DFT-r2SCAN gives intermetallic Th5AgIn2 (space group I4/mcm) a cell volume V of 947.5 Å³, a number of atoms in the cell of 32 and a volume per atom of 29.61 Å³.

HSE06+D3 predicts that HfS2Cl2 (space group C2/m) has a unit cell volume (Z = 4) of 472.4 Å³.

r2SCAN+rVV10 gives the iridium silicide Ir3Si (space group Fm-3m) a conventional cell volume (16 atoms) of 225.9 Å³.

r2SCAN+rVV10 predicts that chalcopyrite-type CuPN2 has a volume of the conventional unit cell of 152.0 Å³ and a number of atoms in the cell of 16.

DFT-r2SCAN gives Ti4W (space group I4/m) a unit cell volume (Z = 2) of 169.2 Å³.

r2SCAN+rVV10 gives CdAl2O7B2 (space group R32) a unit-cell volume (hexagonal axes, 36 atoms) of 456.1 Å³.

SevenNet-l3i5 (machine-learned potential) gives the nickel aluminum silicide Ni2AlSi (space group Fm-3m) a cell volume V (16 atoms) of 183.4 Å³.

DFT-r2SCAN predicts that Ru6AlSi (space group P4/mmm) has a cell volume of 107.9 Å³ and a number of atoms in the cell of 8.

DFT-r2SCAN gives Be8CuGe4Si3P16 (space group I-4) a unit cell volume (64 atoms) of 1089 Å³.

DFT-r2SCAN gives the palladium tin phosphide Pd6Sn2P (space group P-62m) a unit cell volume of 144.6 Å³ and a number of atoms in the cell of 9.

PW91 predicts that Si2GeSn (space group R3m) has a unit cell volume (hexagonal axes) of 302.7 Å³ and a number of formula units Z of 3.

PET-OMat-S (machine-learned potential) predicts that alpha-quartz silicon(IV) oxide (space group P3221) has a volume of the unit cell (Z = 3) of 119.6 Å³ and a volume per atom of 13.29 Å³.

DFT-r2SCAN gives the gallium aluminum sulfide Ga2Al3S8 (space group C2/m) a unit cell volume (Z = 2) of 485.0 Å³.

DFT-r2SCAN predicts that AcSbTe (space group Pnma) has a cell volume V of 416.3 Å³, a number of formula units Z of 4 and a volume per atom of 34.69 Å³.

DFT-PBEsol predicts that Fe3Ti2SbTe (space group Fd-3m) has a conventional cell volume (112 atoms) of 1660 Å³.

LAK predicts that the barium iridium oxide BaIr2O6 (space group P-31m) has a conventional cell volume of 139.2 Å³ and a number of atoms in the cell of 9.